orthorhombic CoCrO$_{4}$ in #63, at a temperature of 300 K
functional: r²SCAN+U
50% thermal conductivity accumulation frequency at 100 nm grain size: 97 cm-1
90% thermal conductivity accumulation frequency at 100 nm grain size: 211 cm-1

monoclinic Hf$_{2}$Cr$_{3}$Fe in #12
functional: DFT-r2SCAN
calculated density: 10.4 g/cc

orthorhombic LaY$_{3}$P$_{4}$ in #65
functional: DFT-HSE06
theoretical bandgap energy: 0.00 eV

tetragonal Ba$_{2}$Zn$_{4}$In$_{3}$Al in #115
functional: DFT-r2SCAN
principal EFG component V$_{zz}$ at the Ba site: 3.54 ×10²¹ V/m²
electric field gradient asymmetry η at the barium nucleus: 0.09
size of the Ba NMR quadrupolar coupling C$_{Q}$: 20.2 MHz
highest nuclear quadrupole resonance frequency of barium: 10.1 MHz
principal EFG component V$_{zz}$ at the Al site: -1.71 ×10²¹ V/m²
electric field gradient asymmetry η at the aluminum nucleus: 0.00

tetragonal YSiGe in #119, superlattice period 1 + 1
functional: DFT-PBEsol
V/N: 19.9 Å^3/atom

TiBr2 in P-3m1
functional: DFT-PBE
remark: in its own antiferromagnetic order
magnetic moment per atom: 0.00 Bohr magnetons per atom

Ca4MnFe3O10 in P21/c
functional: r²SCAN+U
conduction-band effective mass: 0.70 m₀

NaZn2GaTe4 in I-42m, temperature: 300, bands: hse06, carriers: holes, doping: 19
functional: strained cells' levels (r²SCAN, without spin-orbit coupling)
hole deformation potential: 1.1 eV